Co5Ge3 in Cmmm, -1.2% biaxial strain in the (010) plane | PBEsol | a-axis lattice constant 6.409 Å | b-axis lattice constant 7.606 Å | lattice parameter c 3.651 Å | volumetric mass density 9.565 g/cm^3 | mean nearest-neighbor separation 2.375 Å | d_min(Co–first shell) 2.285 Å
9R-BaRuO3, substitutional Cd impurity at the Ru site (CdRu) (site 2 of 2), 1 in 6 | r²SCAN | a-axis lattice constant 5.796 Å | lattice parameter c 22.07 Å | mean dopant-site bond length (CN = 6) 2.253 Å | relative change in mean atomic volume 4.010 %
CsSnGaF6 in P1 | PBEsol | a-axis lattice constant 5.661 Å | b-axis lattice constant 5.683 Å | lattice parameter c 5.812 Å
TiW2Mn in F-43m, substitutional Mo impurity at the Mn site (MoMn), 1 in 8 | r²SCAN | a-axis lattice constant 6.167 Å | mean dopant-site bond length (CN = 8) 2.704 Å | relative change in mean atomic volume 1.129 %
WTiSe3Te in P3m1 | rVV10 | a-axis lattice constant 3.462 Å | lattice parameter c 26.78 Å | volumetric mass density 7.122 g/cm^3 | mean nearest-neighbor separation 2.639 Å
1:2 ordered perovskite Ba3MgTa2O9 | PBEsol | a-axis lattice constant 5.751 Å | lattice parameter c 7.068 Å; vs expt.: a = 5.774, c = 7.094 Å (1:2 ordered hexagonal perovskite)
high quartz (SiO2) | HSE06 | a-axis lattice constant 5.064 Å | lattice parameter c 5.542 Å | volumetric mass density 2.432 g/cm^3 | mean nearest-neighbor separation 1.608 Å; vs expt.: a = 5.02, c = 5.48 Å (β-quartz, single crystal, high-temperature phase, stable above 573 C), density 2.53 g/cm³ (β-quartz, high-temperature phase)
rock-salt TiN in Fm-3m | rVV10 | a-axis lattice constant 4.274 Å; vs expt.: a = 4.235 Å (NaCl type)